- CsW2(NO2)F14 in P-1: a learned potential, harmonic, on a structure that the potential relaxed and DFT didn't lowest zone-center optical phonon frequency (MLIP, imaginary shown as negative) 30 cm^-1, MLIP highest zone-center phonon frequency without the non-analytical correction 2452 cm^-1, lowest phonon frequency at cell-doubling wavevectors from a machine-learning potential (negative if imaginary) 6 cm^-1, imaginary soft-mode frequency from an ML potential (most negative value, 0 if none) 0 cm^-1, upper limit of the phonon spectrum predicted by an ML potential 2458 cm^-1, mean phonon frequency ⟨ω⟩ (MLIP) 363 cm^-1